At the DFT-r2SCAN level, MnN (manganese mononitride) (F$\bar{4}$3m) shows a ρ of 5.22 g/cm³, a formation energy ΔE$_{cp}$ relative to the most competing phases of 149 meV per atom, an atomisation energy per atom of 4.45 eV/atom and a density of states at the Fermi level of 0.69 per eV per atom. At the DFT-r2SCAN level, IrO$_5$Y$_2$ (P$\bar{1}$) shows a mean atomic volume of 13.0 A^3/atom. According to DFT-r2SCAN, V2PdPt9 (P4/mmm) has an average Bader charge of V of 1.43 e, an average Bader charge of Pd of 0.11 e and an average Bader charge of Pt of -0.33 e. At the DFT-r2SCAN level, AuNbTaTi (P4mm) (on the lattice of HfTiNbAu) shows a softest optical mode frequency at q = 0 (negative if unstable) of 84.75 cm⁻¹. At the r²SCAN with spin–orbit coupling level, conduction-band electrons in Ag$_2$PdCl$_4$ (silver tetrachloropalladate) (Cmce) (remark: The undoped crystal's own electrons and holes change the coefficient by 10 μV/K or more up to 10¹⁹ per cm³ at 900 K, and the second set's often at heavier doping and lower temperature too. Those values, of which some even have their sign reversed, hang on the gap, and on giving electrons and holes the same relaxation time. r2SCAN usually makes a gap too narrow. HSE06 gives these bands a gap of 2.32 eV) shows a peak relaxation-time-normalized power factor at 300 K of 9.5 ×10¹⁰ W/(m K² s), a peak relaxation-time-normalized power factor at 600 K of 9.4 ×10¹⁰ W/(m K² s) and a peak relaxation-time-normalized power factor at 900 K of 7.6 ×10¹⁰ W/(m K² s). At the DFT-r2SCAN level, CuIn$_4$Y (Cmcm) shows a real part ε$_1$ of the complex permittivity for 633 nm light of -12 and an imaginary permittivity ε″ at 633 nm of 30. According to DFT-PBEsol, phosphorus substituting for carbon (site 1 of 2) in ordered Ge$_{0.5}$Si$_{5.5}$C (R3m) (1 in 6) has a substitution energy E$_{sub}$ of -2.19 eV. According to DFT-HSE06, AuCdGe$_2$La (I$\bar{4}$m2) has a calculated bandgap of 0.00 eV. According to PET-OMat-S (machine-learned potential), CGeSi$_9$Sn$_3$ (Cm) has a bulk modulus K of 71 GPa. According to DFT-r2SCAN, Fe3Ge4 (C2/m) has an elastic constant C$_{44}$ of 84.7 GPa, an elastic constant C$_{55}$ of 80.9 GPa, an elastic constant C$_{66}$ of 66.4 GPa, an elastic constant C$_{15}$ of -25.4 GPa, an elastic constant C$_{25}$ of 12.7 GPa and an elastic constant C$_{35}$ of -17.2 GPa. At the DFT-r2SCAN level, CaPd2Ga2 (I4/mmm) shows a real part ε$_1$ of the complex permittivity for 633 nm light of -13 and an imaginary permittivity ε″ at 633 nm of 12. According to r²SCAN with spin–orbit coupling, CoIrMnTa (Pmmm) has a total spin magnetisation (μ₀M_spin) of 1.16 T.